Calculated properties

Formula & Space group & Theory & Remark & Result \\
\hline
LiBiSn2O6 & P4/mmm & GGA-PBE & doubtful & unit cell volume (Z = 1) 134.5 Å³ \\
HgPbTe2 & P-4m2 & GGA-PBEsol & - & unit cell volume 161.4 Å³; number of formula units Z 1 \\
HfZrRu2P2 & P-4m2 & r²SCAN & - & unit cell volume 105.2 Å³; number of atoms in the cell 6 \\
TlPrHgTe3 & P6_3mc & r²SCAN+rVV10 & - & unit cell volume (12 atoms) 430.4 Å³ \\